Computed values

* Ba<sub>3</sub>In<sub>2</sub>MoO<sub>9</sub> (space group Immm, #71): DFT (r2SCAN) electron effective mass m<sub>e</sub>* along the a direction 1.4 m₀, electron mass parallel to the c-axis 5.1 m₀, effective electron mass in the b direction 15 m₀
* AlIO<sub>4</sub>Y<sub>2</sub> (space group Pbcm, #57): r²SCAN+rVV10 density 5.57 g/cm³, E<sub>compound</sub> − E<sub>competing</sub> phases 141 meV atom⁻¹, E<sub>coh</sub> 6.48 eV per atom
* P<sub>4</sub>Pd<sub>4</sub>TiZr<sub>2</sub> (space group Pm, #6): DFT (r2SCAN) (remark: metallic, and in good metals electrons carry most of the heat) B/G ratio 2.22, P-wave velocity V<sub>P</sub> 5.81 km/s, transverse elastic wave velocity v<sub>t</sub> 3.08 km/s, mean sound speed 3.45 km/s, Debye temperature 405 K, amorphous limit of the lattice thermal conductivity 1.0 W/(m·K)
* CuAu-ordered AlAs<sub>2</sub>In, (112) facet: DFT (r2SCAN) surface energy σ 0.69 J/m^2
* columbite MgNb<sub>2</sub>O<sub>6</sub>: r²SCAN shifted to the HSE06 gap n<sub>a</sub>(589 nm) 2.21, refractive index n<sub>b</sub> at 589 nm 2.13, n<sub>c</sub>(589 nm) 2.25
* NiPd2 (space group C2221): DFT (r2SCAN) formation energy 0.03 eV per atom
* CsCu<sub>4</sub>S<sub>3</sub> (space group P4/mmm, #123), (001) facet: DFT (r2SCAN) work function 1.17 eV
* CoGa<sub>5</sub>Ir<sub>4</sub> (space group P4/mmm, #123): DFT (r2SCAN) formation energy -0.40 eV per atom
* Dy2BiO2 (space group I4/mmm): DFT (r2SCAN) density of states at the Fermi level 0.12 per eV per atom
* Fr<sub>2</sub>LiS<sub>4</sub>V (space group Fddd, #70): r²SCAN+rVV10 magnitude of the S quadrupole coupling constant 2.36 MHz, max. NQR freq. (S) 1.18 MHz
* Ca<sub>2</sub>CuNi<sub>2</sub> (space group Immm, #71): DFT-PBEsol B<sub>0</sub> 72 GPa
* CoRhSi (space group P4/nmm): DFT (r2SCAN) density 8.55 g/cm³
* Ru<sub>3</sub>Si<sub>2</sub>W (space group P4/mmm, #123): PET-OMat-S (machine-learned potential) cell volume per atom 13.4 Å3/atom
* Ir2PdSi2 (space group P4/mbm), (100) surface, 10.5 Å film: SevenNet-0 (machine-learned potential) surface energy σ 1.07 J/m^2
* CClEuO<sub>2</sub> (space group C2/m, #12): DFT (r2SCAN) formation energy -2.21 eV per atom
* Ir<sub>5</sub>Sc<sub>6</sub>Zn (space group Immm, #71): DFT (r2SCAN) average Bader volume per Sc atom 9.8 Å³, average Bader volume per Ir atom 25.0 Å³, average Bader volume per Zn atom 17.6 Å³
* rhombohedral BaTiO<sub>3</sub>(11-20) with an orthorhombic MgB<sub>7</sub>(010) overlayer: r²SCAN+rVV10 work per unit area to separate the interface into two free surfaces 2.47 J/m^2, shortest film–substrate distance 1.45 angstrom, interfacial dipole 0.06 eV
* Na<sub>3</sub>NpSn<sub>2</sub>Te<sub>6</sub> (space group C2/m, #12): r²SCAN+rVV10 occupation n_6d per Np atom 2.4, occupation n_5f per Np atom 4.0, band center ε_5f − E<sub>F</sub> of occupied Np states -1.30 eV, occupation n_5s per Sn atom 1.8, band center ε_5s − E<sub>F</sub> of occupied Sn states -5.88 eV, occupation n_5p per Sn atom 1.9
* HfNa<sub>2</sub>O<sub>7</sub>Si<sub>2</sub> (space group P-1, #2), small hole polaron: DFT (r2SCAN) polaron self-trapping energy 1.02 eV, level position above the VBM 2.69 eV, strain energy of the distorted lattice 1.67 eV, migration barrier 0.51 eV
* Fm-3m TiC(100) on P63/mmc PtSb(10-11): r²SCAN+rVV10 work per unit area to separate the interface into two free surfaces 2.00 J/m^2, shortest film–substrate distance 2.02 angstrom, Φ(film) − Φ(substrate) -0.46 eV
* Ga<sub>3</sub>Ni<sub>4</sub>SiY<sub>2</sub> (space group P-4m2, #115): DFT (r2SCAN) (remark: metallic, and in good metals electrons carry most of the heat) B/G ratio 2.79, P-wave velocity V<sub>P</sub> 5.23 km/s, transverse elastic wave velocity v<sub>t</sub> 2.57 km/s, mean sound speed 2.89 km/s, Debye temperature 344 K, amorphous limit of the lattice thermal conductivity 0.92 W/(m·K)
* C<sub>32</sub>H<sub>40</sub>Cl<sub>4</sub>N<sub>2</sub>Pd (space group P-1, #2): hybrid DFT (HSE06) calculated band-gap energy 3.55 eV
* Cu<sub>2</sub>GeS<sub>2</sub>Se<sub>2</sub>Zn (space group Fmm2, #42), evaluated at temperature T = 300 K: DFT (r2SCAN) phonon frequency below which 50% of the heat is carried for a grain size of 100 nm 51 cm-1, phonon frequency below which 90% of the heat is carried for a grain size of 100 nm 108 cm-1
* ScW2C3 (space group P63/mmc): DFT (r2SCAN) modulus of rigidity 193 GPa, Young's modulus 479 GPa